DFT-r2SCAN gives AuCrSe4 (P2/m, No. 10) an elastic constant C46 of -10.0 GPa.

DFT-r2SCAN gives Pd3InAl2 (P4/mmm, No. 123) a wavelength of the reflectance dip of 490 nm and a dip reflectance of 36 %.

DFT-r2SCAN gives Ca2ZnGe2 (C2/m, No. 12) a Ca 3d projected DOS at the Fermi level (states/eV per Ca atom) of 0.14, a Zn 3d projected DOS at the Fermi level (states/eV per Zn atom) of 0.004, a Ge 4s projected DOS at the Fermi level (states/eV per Ge atom) of 0.018 and a Ge 4p projected DOS at the Fermi level (states/eV per Ge atom) of 0.086.

r²SCAN+U gives CaMoO3 (Pnma) a root-mean-square displacement of Ca along one axis at 0 K of 0.049 Å, a root-mean-square displacement of Mo along one axis at 0 K of 0.030 Å and a root-mean-square displacement of O along one axis at 0 K of 0.057 Å.

DFT-r2SCAN gives Ca5AuGa4 (P4/mmm, No. 123) a shear modulus G of 28.5 GPa, a Young's modulus of 70.4 GPa, a negative ratio of transverse to axial strain of 0.24, a theoretical density of 4.66 g/cc, a K of 44.7 GPa and an elastic anisotropy (universal index) of 0.94.

DFT-HSE06 gives Zr3C2 (C2/m) (remark: doubtful: it includes the strain energy of another functional's geometry) a formation enthalpy of -0.92 eV/atom.

DFT-r2SCAN gives Nb3SiB (Cmcm, No. 63) (remark: metallic, and in good metals electrons carry most of the heat) a bulk/shear modulus ratio of 1.80, a longitudinal sound velocity vL of 7.16 km/s, a transverse wave speed cT of 4.04 km/s, a Debye velocity of 4.50 km/s, a θD of 544 K and a glass limit of κ_lat of 1.4 W/m·K.

DFT-r2SCAN gives RhIrZn4Si2 (P-6m2, No. 187) a Bader partial charge averaged over Rh sites of -1.44 e, a Bader partial charge averaged over Ir sites of -2.24 e, a Bader partial charge averaged over Zn sites of 0.43 e and a Bader partial charge averaged over Si sites of 0.98 e.